Computed values

crystal, symmetry, system, functional, surface electron affinity (EA) [eV]
Ag2AlBS4(110) surface, I-4, "top layer S, then AgAl, from the bulk band edges", DFT-HSE06, 3.3